Calculated properties

Calculations on CuVSi (space group Pnma) with r2SCAN yield a quadrupole coupling size (Cu) of 5.38 MHz, a highest NQR line (Cu) of 2.69 MHz, a field gradient Vzz (Si) of 1.76 ×10²¹ V/m² and a field gradient's asymmetry (Si) of 0.52.
With r2SCAN, we obtain for AlCr2V2 (space group R-3m) a quadrupole coupling size (Cr) of 2.13 MHz, a highest NQR line (Cr) of 1.07 MHz, a field gradient Vzz (Al) of 0.21 ×10²¹ V/m², a field gradient's asymmetry (Al) of 0.00, a quadrupole coupling size (Al) of 0.753 MHz and a highest NQR line (Al) of 0.226 MHz.
With r2SCAN+U, we obtain for Re2CoBa4O12 (space group R-3m) a quadrupole coupling size (Re) of 186 MHz and a highest NQR line (Re) of 55.9 MHz.
With r2SCAN+rVV10, we obtain for Ni(C2H8N2)(C2O4) (space group C2/m) a quadrupole coupling size (Ni) of 21.4 MHz, a highest NQR line (Ni) of 10.7 MHz, a field gradient Vzz (O) of -10.7 ×10²¹ V/m², a field gradient's asymmetry (O) of 0.67, a quadrupole coupling size (O) of 6.64 MHz and a highest NQR line (O) of 1.85 MHz.
Calculations on RhNiBa2O6 (space group Fm-3m) with r2SCAN+U yield a quadrupole coupling size (O) of 7.02 MHz and a highest NQR line (O) of 2.11 MHz.
With r2SCAN+rVV10, we obtain for InBiCs2Br6 (space group P2_1/c) a quadrupole coupling size (Bi) of 28.4 MHz, a highest NQR line (Bi) of 4.71 MHz, a field gradient Vzz (In) of 1.22 ×10²¹ V/m², a field gradient's asymmetry (In) of 0.31, a quadrupole coupling size (In) of 22.8 MHz and a highest NQR line (In) of 3.77 MHz.
With r2SCAN, we obtain for AgCu2Ca2 (space group P4/mbm) a quadrupole coupling size (Cu) of 21.8 MHz, a highest NQR line (Cu) of 10.9 MHz, a field gradient Vzz (Ag) of 8.24 ×10²¹ V/m² and a field gradient's asymmetry (Ag) of 0.00.
Calculations on Ti4GaTe8 (space group F-43m) with r2SCAN+rVV10 yield a quadrupole coupling size (Ti) of 15.8 MHz and a highest NQR line (Ti) of 3.21 MHz.